Computed values

r2SCAN + spin-orbit coupling gives FeNi14Rh in Amm2 a hardness parameter κ of 0.48, a theoretical (BH)_max of 180 kJ/m³ and a spin magnetisation of 0.95 T.